DFT results

Ga/InGaAs2(001) interface
functional: r²SCAN with HSE06 band edges
remark: this method failed a lab check: a barrier's change between two contacts on one III–V crystal; this method failed a lab check: a barrier's change between two nitrides or other such compounds on Si or Ge
electron injection barrier: 0.09 eV
hole injection barrier: 0.43 eV

CsLiYBr5 in C2/c
functional: r²SCAN+rVV10
energy above the ground-state hull: 52 meV/atom
atomization energy per atom: 3.78 eV/atom
ρ: 3.67 g/cc

La2IrO6 in P2_1/c
functional: PBEsol+DMFT at 600 K, paramagnetic
instantaneous on-site magnetic moment m_inst (DMFT): 2.287 μB
long-lived local magnetic moment (DMFT): 1.87 μB
charge gap of the paramagnetic DMFT solution: 0.4 eV

Ni9AuSn2 in P-3m1
functional: DFT (r2SCAN)
remark: doubtful: it includes the strain energy of another functional's geometry
formation enthalpy: 0.0 eV/atom

CoFeAlO4 in P41
functional: r²SCAN+U
hole eff. mass (ab plane): 4.9 m₀
m_h* along c: 12 m₀

ordered Ba2AlGeAs0.5P0.5 in Pm
functional: DFT-LDA
strong optical absorption onset E_onset at 10 μm⁻¹: 0.753 eV
extinction coefficient at 193 nm: 1.851

Na4CeY3S8 in R-3m
functional: DFT (r2SCAN)
electron density-of-states effective mass: 0.84 m₀
N_c at 300 K: 1.9e+19 cm^-3
splitting between the lowest CB and the next like-spin CB: 0.00 eV
energy separation to the opposite-spin conduction band minimum: 0.04 eV
density-of-states mass m_d* for holes: 19 m₀
300 K effective density of valence-band states N_V: 2e+21 cm^-3

MgMn2Pt3 in P4/mmm
functional: DFT (r2SCAN)
3d orbital population per Mn atom (occupied states): 5.5
occupied Mn 3d band center relative to the Fermi level: -3.45 eV
5d orbital population per Pt atom (occupied states): 9.2
occupied Pt 5d band center relative to the Fermi level: -3.62 eV

Pb2ZrTiO6 in I4mm, Pb migration by the interstitial mechanism, charge: 2, path: the easiest
functional: r²SCAN on a learned potential's paths
activation energy for migration: 0.02 eV

K2TaWO6 in Fm-3m
functional: r²SCAN+U
magnetic moment on the oxygen atom: 0.00 μB

ZnV2O6 (zinc metavanadate) in Amm2, (110) surface, 5.6 Å film
functional: vdW-DF-cx
E_vac − E_CBM: 5.7 eV

Cs3Au2 in Pnma
functional: DFT (r2SCAN)
plasma frequency: 1.87 eV
root-mean-square Fermi velocity: 2.73 ×10⁵ m/s
product of resistivity and mean free path: 40.8 ×10⁻¹⁶ Ω m²
plasma frequency along the direction where it is lowest: 1.34 eV
maximum plasma frequency: 2.59 eV
product of resistivity and electron mean free path along the most favourable axis: 21.2 ×10⁻¹⁶ Ω m²